Q: What does HSE06+D3(BJ) give for Hf3S2Se2Te2 (C2/m)?
A: The unit cell volume is 449.1 Å³, the number of formula units Z is 2 and the volume per atom is 24.95 Å³.

Task: estimate the r2SCAN meta-GGA result for RbMnPaN3 (P21/m, No. 11).
Answer: unit cell volume (12 atoms) 234.0 Å³

Q: What does DFT (PBE) give for LuFeAlO4 (Cm, No. 8)?
A: The unit cell volume is 164.7 Å³ and the number of atoms in the cell is 14.

Task: estimate the r2SCAN meta-GGA result for Ba5Si8O21 (Cc).
Answer: unit cell volume 2132 Å³, number of formula units Z 4 and volume per atom 15.68 Å³

Task: estimate the r2SCAN meta-GGA result for InGaNAs (R3m, No. 160).
Answer: unit cell volume (hexagonal axes, 24 atoms) 459.3 Å³ and volume per atom 19.14 Å³

Task: estimate the r2SCAN+D3(BJ) result for Cd2InN (P63/mmc, No. 194).
Answer: unit cell volume 149.0 Å³ and number of atoms in the cell 8

Task: estimate the r2SCAN meta-GGA result for Rh4GeSb3 (Pm, No. 6).
Answer: unit cell volume (8 atoms) 142.1 Å³ and volume per atom 17.76 Å³

Task: estimate the vdW-DF2 result for ordered CdSe0.2Te0.8 (I-4m2, No. 119).
Answer: unit cell volume (20 atoms) 738.9 Å³ and volume per atom 36.95 Å³

Q: What does DFT (PBEsol) give for Al5P3Sb2 (R3m)?
A: The unit cell volume (hexagonal axes) is 710.5 Å³, the number of formula units Z is 3 and the volume per atom is 23.68 Å³.

Task: estimate the r2SCAN meta-GGA result for SnNbO4 (Cm, No. 8).
Answer: unit cell volume (Z = 4) 317.5 Å³

Task: estimate the PET-MAD-S 1.6 (machine-learned potential) result for BaLu2Ta (P-6m2, No. 187).
Answer: unit cell volume (Z = 1) 113.1 Å³

Task: estimate the r2SCAN+rVV10 result for sinoite (disilicon dinitride oxide).
Answer: unit cell volume (Z = 4) 235.4 Å³ and volume per atom 11.77 Å³

Q: What does PET-OMAD-S (machine-learned potential) give for nickeline (nickel monoarsenide) (P63/mmc, No. 194)?
A: The unit cell volume is 55.89 Å³, the number of formula units Z is 2 and the volume per atom is 13.97 Å³.

Task: estimate the HISS result for LaPt4Pd (F-43m, No. 216).
Answer: unit cell volume 432.6 Å³ and number of formula units Z 4

Task: estimate the DFT (PBEsol) result for LaAuCo2 (R3m, No. 160).
Answer: unit cell volume (hexagonal axes) 225.0 Å³ and number of formula units Z 3

Task: estimate the r2SCAN meta-GGA result for Y2Rh3GeH2 (R-3m).
Answer: unit cell volume (hexagonal axes, Z = 3) 343.9 Å³

Task: estimate the r2SCAN meta-GGA result for silver bismuth sulphide (C2/c, No. 15).
Answer: unit cell volume (32 atoms) 755.8 Å³

Task: estimate the DFT (PBE) result for K2TaSbO6 (P4/mmm, No. 123).
Answer: unit cell volume 130.2 Å³, number of formula units Z 1 and volume per atom 13.02 Å³

Task: estimate the r2SCAN+D4 result for α-germanium(II) sulfide.
Answer: unit cell volume (Z = 4) 168.2 Å³

Task: estimate the DFT (PBEsol) result for CaLa2P (R-3m).
Answer: unit cell volume (hexagonal axes, Z = 3) 422.9 Å³

Task: estimate the r2SCAN meta-GGA result for La5RuPb3 (P63/mcm, No. 193).
Answer: unit cell volume 586.1 Å³ and number of formula units Z 2

Task: estimate the r2SCAN meta-GGA result for Ba2IrH (P3m1, No. 156).
Answer: unit cell volume 130.8 Å³, number of formula units Z 1 and volume per atom 32.69 Å³

Q: What does DFT (PBE) give for MgOsP2 (R3m)?
A: The unit cell volume (hexagonal axes) is 251.4 Å³ and the number of formula units Z is 3.

Task: estimate the DFT (PBE) result for NbIrSi (Pnma, No. 62).
Answer: unit cell volume (12 atoms) 180.1 Å³ and volume per atom 15.01 Å³

Q: What does r2SCAN+D4 give for BSeBr (P21, No. 4)?
A: The unit cell volume is 157.3 Å³ and the number of atoms in the cell is 6.

Task: estimate the DFT (PBE) result for LiAgO (F-43m, No. 216).
Answer: unit cell volume (Z = 4) 158.2 Å³

Q: What does HSE06+D3 give for TlBiO2 (P4mm, No. 99)?
A: The unit cell volume (4 atoms) is 75.12 Å³.

Q: What does DFT (PBEsol) give for ScGaInAlO6 (Cm, No. 8)?
A: The unit cell volume (20 atoms) is 236.3 Å³ and the volume per atom is 11.82 Å³.

Task: estimate the r2SCAN meta-GGA result for LiMoO3 (Im-3, No. 204).
Answer: unit cell volume 414.0 Å³ and number of atoms in the cell 40

Task: estimate the r2SCAN meta-GGA result for Ca3GaN (Pm-3m, No. 221).
Answer: unit cell volume (5 atoms) 114.2 Å³

Task: estimate the r2SCAN+rVV10 result for Zr2As2Te (R-3m, No. 166).
Answer: unit cell volume (hexagonal axes, Z = 12) 1400 Å³

Task: estimate the DFT (PBEsol) result for Ag2SiSTe2 (Cmc21).
Answer: unit cell volume (24 atoms) 620.9 Å³